Calculated properties

Within DFT-r2SCAN, Cu4Si (I4/m) is found to have a density of states at the Fermi level of 0.25 per eV per atom.